| Crystal | Symmetry | Method | Unit-cell volume (24 atoms) [Å³] |
|---|---|---|---|
| orthorhombic AuGeInS3 | Cmcm | DFT (r2SCAN) | 518.4 |